Simulation summary

Within r²SCAN, hexagonal Tl₃AsO₄ (thallous arsenate) in P6₃ is found to have an effective LO phonon energy ħω_LO of 27 meV.
Interstitial Y in Y3BiO3 in C2/m (in the growth that favours it most) was studied in r2SCAN with HSE06 band edges, where its E_form at the VBM (q = -3) equals 5.74 eV.
Within r²SCAN, Na4RhO4 in I4/m is found to have a maximum atomic magnetic moment μ_max of 1.33 μB, a magnetization of 0.00 T and an E(lowest non-FM order) − E(FM) of -9 meV per magnetic atom.
trigonal Sn₂Bi₂Se₅ in P3̄m1 was studied in r²SCAN, where its K0 equals 27 GPa.
Within DFT-LDA, rhombohedral BAlN₂ in R3m is found to have an average electron effective mass of 0.40 m_e.
Within r2SCAN+U, rhombohedral CaTiTaP₃O₁₂ in R3c is found to have a principal component of the electric field gradient at the calcium site of -4.33 ×10²¹ V/m², a ηQ(Ca) of 0.00, a Ca quadrupolar coupling magnitude of 4.27 MHz, a highest pure quadrupole resonance frequency of calcium of 0.915 MHz, a principal component of the electric field gradient at the titanium site of -8.97 ×10²¹ V/m² and a ηQ(Ti) of 0.02.
β-distrontium silicate in P2₁/c was studied in r2SCAN+rVV10, where its E_form equals -3.4 eV/atom. Measurements on it find a formation enthalpy of -2329 kJ/mol (monoclinic).
Within r²SCAN, V3Ti on amorphous ZrO2 (remark: a learned potential made the glass) is found to have a vacuum WF of the gate electrode with the dielectric removed of 3.810 eV and a work of adhesion Wad for rigid separation of 4.323 J m-2.
monoclinic YDy₂Na₃Te₆ in C2/m was studied in HSE (remark: 4f levels left out), where its calculated band gap Eg equals 1.8 eV.
Vac_Al in triclinic AlYBa₂Se₅ in P1̄ was studied in r2SCAN+rVV10 with HSE06 band edges (remark: further charges may be stable), where its ZPL position for hole capture by a center of charge -2 equals 1.50 eV, its lattice reorganization energy λ (h⁺ capture, initial q = -2) equals 1.05 eV, its average phonon energy for hole capture in charge state -2 equals 5 meV, its lower-bound estimate of the Huang–Rhys parameter S for hole trapping in charge state -2 equals 191.6 and its classical hole capture barrier from the configuration coordinate diagram (initial charge -2) equals 0.05 eV.
monoclinic CuRh₂Ba₆ in C2/m was studied in r2SCAN+rVV10, where its per-atom electron population of the occupied Ba(5p) states equals 6.0, its occupied Ba 5p band centre relative to EF equals -13.93 eV, its per-atom electron population of the occupied Rh(4d) states equals 9.1, its occupied Rh 4d band centre relative to EF equals -1.69 eV, its per-atom electron population of the occupied Cu(3d) states equals 9.9 and its occupied Cu 3d band centre relative to EF equals -2.98 eV.
P-type transport in orthorhombic Sn₂Ba₃O₇ in Cmmm was studied in HSE06 + SOC, where its thermoelectric power (TEP) at 900 K with doping of 1e+18 per cubic centimetre equals 852 μV K⁻¹, its thermoelectric power (TEP) at 900 K with doping of 1e+19 per cubic centimetre equals 654 μV K⁻¹, its thermoelectric power (TEP) at 900 K with doping of 1e+20 per cubic centimetre equals 456 μV K⁻¹ and its thermoelectric power (TEP) at 900 K with doping of 1e+21 per cubic centimetre equals 266 μV K⁻¹.
Within r²SCAN, orthorhombic AlAuSc in Pnma is found to have a principal component of the electric field gradient at the scandium site of 1.08 ×10²¹ V/m², a ηQ(Sc) of 0.95, a Sc quadrupolar coupling magnitude of 5.75 MHz, a highest pure quadrupole resonance frequency of scandium of 1.11 MHz, a principal component of the electric field gradient at the aluminum site of 2.13 ×10²¹ V/m² and a ηQ(Al) of 0.09.
Within PBE0, Si_Hf–N_O in hafnon (hafnium(IV) silicate) is found to have a binding energy Eb ((N_O-Si_Hf) (q = +3) from N_O (q = +3) + Si_Hf (q = 0), positive if bound) of 4.09 eV, a binding energy Eb ((N_O-Si_Hf) (q = +1) from N_O (q = +1) + Si_Hf (q = 0), positive if bound) of 1.85 eV, a binding energy Eb ((N_O-Si_Hf) (q = 0) from N_O (q = 0) + Si_Hf (q = 0), positive if bound) of 0.79 eV, a binding energy Eb ((N_O-Si_Hf) (q = -1) from N_O (q = -1) + Si_Hf (q = 0), positive if bound) of 0.89 eV, a binding energy Eb ((N_O-Si_Hf) (q = -2) from N_O (q = -1) + Si_Hf (q = -1), positive if bound) of 0.58 eV and a binding energy Eb ((N_O-Si_Hf) (q = -3) from N_O (q = -1) + Si_Hf (q = -2), positive if bound) of -0.23 eV.
Within r2SCAN+rVV10, monoclinic C₁₄H₉IN₄O₂ in P2₁ is found to have a per-atom electron population of the occupied N(2p) states of 2.8, a band center ε_2p − E_VBM of occupied N states of -5.66 eV, a per-atom electron population of the occupied I(5p) states of 4.9 and a band center ε_5p − E_VBM of occupied I states of -1.58 eV.
cubic Al₂₀Cr₂La in Fd3̄m was studied in r²SCAN, where its La 5d PDOS at EF (states/eV/La atom) equals 0.49, its La 4f PDOS at EF (states/eV/La atom) equals 0.26, its Cr 3d PDOS at EF (states/eV/Cr atom) equals 0.96 and its Al 3p PDOS at EF (states/eV/Al atom) equals 0.23.